Calculations on cubic GaSb (+2.25% uniaxial strain along [111]) with GGA-PBEsol yield a polycrystalline shear wave velocity of 2.339 km/s and a ΘD (elastic) of 251.8 K. Experiment gives unstrained GaSb (F-43m) a transverse speed of sound of 2.52 km/s and a Debye temperature of 266 K (referred to 0 K). Calculations on Al2RuNb (space group I-4m2) with GGA-PBEsol yield a bulk modulus of 181 GPa. Calculations on TaHfN2 (space group P-6m2) with GGA-PBE (remark: doubtful: it includes the strain energy of another functional's geometry) yield a ΔHf of -1.35 eV/atom. Calculations on NbLaO4 (space group I41/a) with GGA-PBEsol yield a magnetic moment per atom of 0.00 μB/atom. Calculations on NbVB (space group P3m1) (on the lattice of NbVC) with AM05 yield a DOS near EF (about ±0.2 eV) of 0.701 states/eV per atom and a Fermi-surface average of vF of 3.518 10⁵ m/s. With HSE06 hybrid DFT, we obtain for CsAgPdCl6 (space group F-43m) a computed bandgap of 0.82 eV. Calculations on SnRb2F6 (space group Fm-3m) with r²SCAN+U yield a mass per unit volume of 4.03 g/cm^3 and a formation energy ΔEcp relative to the most competing phases of 34 meV/atom. Calculations on cubic BAs (space group F-43m) (+4.5% uniaxial strain along [111], other dimensions held) with GGA-PBEsol yield a hole conductivity effective mass (directional harmonic mean) of 0.240 m_e, an energy relative to the unstrained structure of 26.72 meV/atom and a uniaxial normal stress (compression negative) of 13.50 GPa. With GGA-PBEsol, we obtain for CuZn3 (space group Pnma) a PBEsol orientation-averaged coefficient of linear thermal expansion α at 300 K in the full quasiharmonic approximation of 24.1 ppm/K and a proportion of the positive thermal expansion contribution cancelled by negative-Grüneisen phonons at 300 K in PBEsol of 0.0 %. With isotropic Eliashberg theory in PBEsol, we obtain for BeCu3Li2 (space group P4/mmm) a superconducting transition temperature from isotropic Eliashberg theory of 0.0 K. Calculations on Sn2CsI5 (space group I4/mcm) with r²SCAN+rVV10 yield a magnetic moment per atom of 0.00 μB/atom. With GGA-PBE, we obtain for RhTiAs (space group Pnma) a mass per unit volume of 8.22 g/cm^3, a formation energy ΔEcp relative to the most competing phases of -112 meV/atom, an atomisation energy per atom of 5.54 eV/atom and a density of states at the Fermi energy of 0.17 per eV per atom.